First-principles data

4H-SnS₂ [P6₃mc, hexagonal]
functional: PET-MAD-S 1.6+D3(BJ) (machine-learned potential)
unit cell volume (Z = 2): 137.6 Å³